DFT results

| Compound | Symmetry | Case | Functional | Remark | Result |
|---|---|---|---|---|---|
| YAG (Al₅O₁₂Y₃) | Ia3̄d | evaluated at temperature T = 600 K | r2SCAN | - | phononic part of the thermal conductivity 5.1 W m⁻¹ K⁻¹; isotopically pure lattice thermal conductivity 5.1 W m⁻¹ K⁻¹; phonon thermal conductivity for a grain size of 100 nm 3.5 W m⁻¹ K⁻¹; lattice component of thermal diffusivity 1.5 mm²/s; constant-volume heat capacity 3.45 MJ/(m³ K); heat-capacity-weighted anharmonic phonon linewidth as a percentage of frequency 2.8 |
| AgAuSe₃Te | P2₁/m | V_Au, growth conditions most conducive to defect formation | r2SCAN+rVV10 with HSE06 band edges | further charges may be stable | defect formation enthalpy with the Fermi energy at midgap 1.06 eV |
| B₄MgW | Immm | - | r2SCAN | - | R(450 nm) 39 %; R(550 nm) 44 %; R(633 nm) 52 %; R(650 nm) 54 % |
| CsO₆PaPu | Imma | - | HSE06 | - | computed Eg (direct) 2.33 eV |
| CuS₂ScSrTe | Cmcm | - | r2SCAN | - | normalized first moment of the occupied Te 5p projected density of states about the VBM -3.09 eV; occupation n_3p per S atom 5.0; normalized first moment of the occupied S 3p projected density of states about the VBM -3.73 eV |
| CoFeSn₂ | P2/m | - | PBEsol | - | max. atomic moment 1.83 μ_B; spontaneous magnetization 0.00 T; magnitude of the spin polarisation of the Fermi-level density of states 0.00 %; FM stabilisation energy against the most favourable competing order -21 meV per magnetic atom |
| Tl2CuHgBr6 | C2/m | - | r2SCAN+U+rVV10 | - | EFG Vzz (Tl) -3.18 ×10²¹ V/m²; electric field gradient asymmetry η at the thallium nucleus 0.03; EFG Vzz (Cu) -7.94 ×10²¹ V/m²; electric field gradient asymmetry η at the copper nucleus 0.02; abs(CQ) for Cu 42.2 MHz; highest nuclear quadrupole resonance frequency of copper 21.1 MHz |
| Br₁₆Cl₈Mo₇Se | Cm | - | r2SCAN+U+rVV10 | - | bulk modulus B 13 GPa |
| monoclinic O₂Zr | - | Cl_O–Sc_Zr | HSE06 | - | E(2+/0) - E_VBM 0.88 eV; E_CBM - E(2+/0) 4.33 eV; E(0/1−) - E_VBM 5.00 eV; E_CBM - E(0/1−) 0.21 eV |
| C₂₆H₂₄Cl₆Ga₂P₂ | P1̄ | - | r2SCAN+rVV10 shifted to the HSE06 gap | - | photon energy hν at the 1 per micron onset of direct absorption 4.88 eV; computed absorption onset energy minus bandgap 0.03 eV; photon energy hν at the 10 per micron onset of direct absorption 4.90 eV; optical absorption coefficient for vertical transitions at a wavelength of 589 nm 0.00 per μm; ideal solar cell efficiency for a 0.5 μm thick absorber with direct absorption only 0.0 % |
| Zr2Fe3Co | R-3m | - | r2SCAN | - | atomic volume 14.8 Å3/atom |
| B₃F₃H₃N₃ | R3̄c | - | r2SCAN+rVV10 | - | hole eff. mass (c direction) 1.2 m0 |
| Nb2Rh9Cu | P4/mmm | - | r2SCAN | - | reflectance dip wavelength 580 nm; reflectance at the dip 65 % |
| MgSnSe3 | R-3 | - | PET-OMat-S (machine-learned potential) | - | bulk modulus B 52 GPa |
| Co₂Fe₃Ni₆Pd | Pmm2 | - | EAM (force field) | - | Voigt–Reuss–Hill shear modulus 57.71 GPa; Young's modulus E in the Hill approximation 153.9 GPa; Voigt-Reuss-Hill Poisson ratio ν_VRH 0.334; polycrystalline longitudinal sound velocity 5.082 km s⁻¹; transverse acoustic velocity vT in polycrystalline form 2.540 km s⁻¹; θD^el 375.8 K |
| CoCmO₃ | R3̄c | - | r2SCAN+U shifted to the HSE06 gap | - | refractive index extrapolated to infinite wavelength 2.48; electronic part of the relative permittivity (εel) 6.13; n at 589 nm 2.62; birefringence Δn at long wavelengths 0.073; birefringence at 589 nm 0.088; photon energy hν at the 1 per micron onset of direct absorption 2.91 eV |